Computed values

| formula | space group | theory | E_hull [meV atom⁻¹] | cohesive energy [eV/atom] | ρ_calc [g/cc] | DFT+SOC formation energy [eV/atom] |
|---|---|---|---|---|---|---|
| CdCaK₂Sb₂ | P4̄m2 | r²SCAN+rVV10 | 0.0 | 2.61 | 3.86 | -0.784 |
| Sn₂CaCl₆ | P2₁/c | r²SCAN+rVV10 | 22 | 3.62 | 3.36 | -1.720 |